HSE gives Se on F's site in BaCuSeF (P4/nmm) a charge-state transition level (0/-) referenced to the VBM of 0.10 eV and a charge-state transition level (0/-) under the CBM of 2.45 eV.
r2SCAN with HSE06 band edges gives a nitrogen vacancy defect in wurtzite GaN (P63mc) (remark: further charges may be stable) a charge-state transition level (3+/+) referenced to the VBM of 0.38 eV, a charge-state transition level (3+/+) under the CBM of 2.82 eV, a charge-state transition level (+/0) referenced to the VBM of 2.90 eV, a charge-state transition level (+/0) under the CBM of 0.30 eV, a charge-state transition level (0/-) referenced to the VBM of 3.10 eV and a charge-state transition level (0/-) under the CBM of 0.10 eV.
r2SCAN with HSE06 band edges gives N on Si's site in Ti2Pt2SnSi (Pm) (site 1a at 0.25 0 0.24) (remark: further charges may be stable) a charge-state transition level (-/2-) referenced to the VBM of 0.74 eV, a charge-state transition level (-/2-) under the CBM of 0.70 eV, a charge-state transition level (2-/3-) referenced to the VBM of 1.05 eV and a charge-state transition level (2-/3-) under the CBM of 0.38 eV.
r2SCAN with HSE06 band edges gives Zr vacancy in Sr2Zr3O8 (C2/m) (site 4h at 0 0.26 0.5) (remark: further charges may be stable) a charge-state transition level (-/2-) referenced to the VBM of 2.14 eV, a charge-state transition level (-/2-) under the CBM of 3.37 eV, a charge-state transition level (2-/4-) referenced to the VBM of 2.39 eV and a charge-state transition level (2-/4-) under the CBM of 3.12 eV.
DD-RSH-CAM gives an interstitial sodium atom in bixbyite Sc2O3 (remark: further charges may be stable) a charge-state transition level (+/0) referenced to the VBM of 6.11 eV and a charge-state transition level (+/0) under the CBM of 1.17 eV.
DD-RSH-CAM gives interstitial H in SrYF5 (C2/c) a charge-state transition level (+/-) referenced to the VBM of 9.03 eV and a charge-state transition level (+/-) under the CBM of 4.15 eV.
r2SCAN+rVV10 with HSE06 band edges gives a zirconium-on-yttrium substitution in LaYTe3 (Cmcm) a charge-state transition level (+/0) referenced to the VBM of 0.55 eV and a charge-state transition level (+/0) under the CBM of 0.02 eV.
r2SCAN+rVV10 with HSE06 band edges predicts that an interstitial hydrogen atom in SrCaTeSe (R3m) has a charge-state transition level (+/-) referenced to the VBM of 1.02 eV and a charge-state transition level (+/-) under the CBM of 1.39 eV.